Crystal, Functional, Remark, Result
"cubic CuI(110)/cubic CdSe(110) heterointerface, fit 2", HSE06, this method missed its lab check, valence offset (film less substrate) 0.81 eV; conduction offset (film less substrate) 1.97 eV
"orthorhombic CaSc₂O₄(001)/cubic LaP(100) heterointerface, fit 2", r2SCAN+rVV10 with HSE06 band edges, -, valence offset (film less substrate) -3.11 eV; conduction offset (film less substrate) 2.01 eV
P-3m1 Mg3Sb2(0001) on Fd-3m Si(111), r2SCAN+rVV10 with HSE06 band edges, -, valence offset (film less substrate) 0.47 eV
Pbcn MgTe2O5(110) on P42/mnm TiO2(110), r2SCAN+rVV10 with HSE06 band edges, -, valence offset (film less substrate) 1.21 eV; conduction offset (film less substrate) 1.11 eV
"orthorhombic Rb₂Se₃(010)/cubic Si(110) heterointerface, fit 4", r2SCAN+rVV10 with HSE06 band edges, -, valence offset (film less substrate) -0.715 eV; conduction offset (film less substrate) -0.286 eV
orthorhombic SrSnO₃(010)/B1 MgO(100) heterointerface, r2SCAN+rVV10 with HSE06 band edges, -, valence offset (film less substrate) -0.18 eV; conduction offset (film less substrate) -3.30 eV
tetragonal La₂O₂Te(101)/MoSi2-type OsAl₂(101) heterointerface, r2SCAN+rVV10 with HSE06 band edges, -, valence offset (film less substrate) -1.34 eV; conduction offset (film less substrate) 0.24 eV
rhombohedral YOF(0001)/hexagonal MoSe₂(0001) heterointerface, r2SCAN+rVV10 with HSE06 band edges, -, valence offset (film less substrate) -2.16 eV; conduction offset (film less substrate) 3.10 eV
rhombohedral MgAl₂Se₄(0001)/monoclinic Y₂Si₂O₇(110) heterointerface, r2SCAN+rVV10 with HSE06 band edges, -, valence offset (film less substrate) 2.22 eV; conduction offset (film less substrate) -2.44 eV
I-42d MgGeP2(001) on P-4m2 AlGaAs2(001) [zincblende (100)], r2SCAN+rVV10 with dielectric-dependent hybrid r2SCAN band edges, not checked against measurements, valence offset (film less substrate) -0.44 eV; conduction offset (film less substrate) -0.03 eV
trigonal Rb₂PtC₂(10-10)/tetragonal AlGaAs₂(100) [zincblende (110)] heterointerface, r2SCAN+rVV10 with HSE06 band edges, -, valence offset (film less substrate) 1.17 eV; conduction offset (film less substrate) 0.90 eV
"cubic MgAl₂O₄(100)/cubic Si(110) heterointerface, fit 3", r2SCAN+rVV10 with HSE06 band edges, -, valence offset (film less substrate) -4.15 eV; conduction offset (film less substrate) 2.01 eV
"orthorhombic Na₂PtO₂(011)/cubic Si(110) heterointerface, fit 2", r2SCAN+rVV10 with HSE06 band edges, -, valence offset (film less substrate) -1.05 eV; conduction offset (film less substrate) 1.02 eV
cubic HfO₂(111)/cubic SrF₂(111) heterointerface, r2SCAN+rVV10 with HSE06 band edges, -, valence offset (film less substrate) 2.62 eV; conduction offset (film less substrate) -1.02 eV
trigonal HfS₂(0001)/β-TeO₃(0001) heterointerface, r2SCAN+rVV10 with HSE06 band edges, -, valence offset (film less substrate) 2.24 eV; conduction offset (film less substrate) 0.94 eV
A-Nd₂O₃(0001)/hexagonal MoTe₂(0001) heterointerface, r2SCAN+rVV10 with HSE06 band edges, 4f levels left out, valence offset (film less substrate) -1.09 eV; conduction offset (film less substrate) 2.97 eV
tetragonal Sm₂O₂Te(101)/trigonal La₂O₃(01-11) heterointerface, r2SCAN+rVV10 with HSE06 band edges, 4f levels left out, valence offset (film less substrate) 2.45 eV; conduction offset (film less substrate) -0.802 eV
"Pna21 MgGeN2(100) on Cmcm KCuO2(010), fit 3", r2SCAN+rVV10 with HSE06 band edges, -, valence offset (film less substrate) -0.257 eV; conduction offset (film less substrate) 0.966 eV
orthorhombic CaSnO₃(100)/rhombohedral LaAlO₃(10-14) heterointerface, r2SCAN+rVV10 with HSE06 band edges, -, valence offset (film less substrate) -0.693 eV; conduction offset (film less substrate) -1.73 eV
orthorhombic perovskite BaTiO₃(100)/tetragonal CdZnTe₂(001) [zincblende (100)] heterointerface, r2SCAN+rVV10 with HSE06 band edges, -, valence offset (film less substrate) -3.13 eV; conduction offset (film less substrate) -1.14 eV
NaCl-type TmN(100)/cubic Ge(111) heterointerface, r2SCAN+rVV10 with HSE06 band edges, 4f levels left out, valence offset (film less substrate) -0.716 eV; conduction offset (film less substrate) -0.452 eV
orthorhombic CrSBr(001)/cubic Ge(110) heterointerface, r2SCAN+rVV10 with HSE06 band edges, -, valence offset (film less substrate) -1.33 eV; conduction offset (film less substrate) -0.27 eV
I4mm Pb2ZrTiO6(100) [perovskite (110)] on P21/c SrBiO3(010), r2SCAN+rVV10 with HSE06 band edges, -, valence offset (film less substrate) -0.774 eV
"cubic CoAl₂O₄(100)/cubic Si(110) heterointerface, fit 3", r2SCAN+rVV10 with HSE06 band edges, -, valence offset (film less substrate) -2.34 eV; conduction offset (film less substrate) 1.63 eV
cubic ZrO₂(110)/rhombohedral AlF₃(01-12) heterointerface, r2SCAN+rVV10 with HSE06 band edges, -, valence offset (film less substrate) 7.70 eV; conduction offset (film less substrate) 1.95 eV
orthorhombic GeSe(100)/cubic PbSe(111) heterointerface, r2SCAN+rVV10 with HSE06 band edges, -, valence offset (film less substrate) -0.730 eV
cubic ZnS(110)/cubic BeSe(110) heterointerface, r2SCAN+rVV10 with HSE06 band edges, -, valence offset (film less substrate) -0.540 eV; conduction offset (film less substrate) -0.471 eV
cubic Bi₄Si₃O₁₂(100)/tetragonal NiSi₃P₄(100) heterointerface, r2SCAN+rVV10 with HSE06 band edges, -, valence offset (film less substrate) -2.17 eV
rhombohedral RbErO₂(0001)/tetragonal SnO₂(101) heterointerface, r2SCAN+rVV10 with HSE06 band edges, 4f levels left out, valence offset (film less substrate) 2.32 eV; conduction offset (film less substrate) 4.56 eV
B1 MgO(100)/chalcopyrite MgGeAs₂(001) heterointerface, r2SCAN+rVV10 with HSE06 band edges, -, valence offset (film less substrate) -1.38 eV; conduction offset (film less substrate) 3.80 eV
inverse perovskite K₃AuO(110)/cubic InP(110) heterointerface, r2SCAN+rVV10 with HSE06 band edges, -, valence offset (film less substrate) 1.17 eV; conduction offset (film less substrate) 1.19 eV
monoclinic Ga₂O₃(100)/tetragonal SnO₂(101) heterointerface, r2SCAN+rVV10 with HSE06 band edges, -, valence offset (film less substrate) 0.0917 eV; conduction offset (film less substrate) 1.41 eV